CoAl(110) bonded to rhombohedral trifluoride-type AlF3(01−12)
functional: r2SCAN+rVV10 with HSE06 band edges
Schottky barrier height for electrons: 2.25 eV